DFT results

- Al11GaMg17 [Cm]: r2SCAN bulk modulus 54 GPa
- Nd2S5Sn [Pbam]: r2SCAN electron density of states mass 0.20 m_e, effective density of conduction states at 300 K 2.2e+18 per cm³, distance to the next conduction band 1.02 eV, hole mass 0.91 m_e, hole density of states mass 1.5 m_e, effective density of valence states at 300 K 4.5e+19 per cm³
- HfNa2Rb2S4 [C222]: PBEsol volume 32.0 Å³/atom
- AlCuTe4Zn2 [I-42m], electron carriers: HSE06 + SOC highest power factor over relaxation time (300 K) 21 ×10¹⁰ W/(m K² s), highest power factor over relaxation time (600 K) 67 ×10¹⁰ W/(m K² s), highest power factor over relaxation time (900 K) 110 ×10¹⁰ W/(m K² s)
- CrMnTi [Amm2]: r2SCAN volume 13.7 Å³/atom
- Ta [P6_3/mmc]: r2SCAN mean Bader basin volume (Ta) 18.6 Å³
- F7PbSb [P-1], hole transport: HSE06 + SOC Seebeck coefficient at 900 K (doping 1e+18 per cm³) 821 μV/K, Seebeck coefficient at 900 K (doping 1e+19 per cm³) 623 μV/K, Seebeck coefficient at 900 K (doping 1e+20 per cm³) 425 μV/K, Seebeck coefficient at 900 K (doping 1e+21 per cm³) 233 μV/K
- delafossite CuAlO2 [R-3m], Cu vacancy, in the growth that favours it most: r2SCAN with HSE06 band edges formation energy with Fermi level in mid gap 0.23 eV